Calculated properties

crystal & space group & method & remark & result \\
\hline
ReV₇ & I4/mmm, #139 & r2SCAN & - & volume of the conventional unit cell (Z = 2) 213.8 Å³ \\
SrMn2Ge2 & Fmmm & SevenNet-l3i5 (machine-learned potential) & doubtful: it relaxed to a cell whose proportions differ from the given one's by over 8% & unit cell volume 385.0 Å³; number of formula units Z 4; volume per atom 19.25 Å³ \\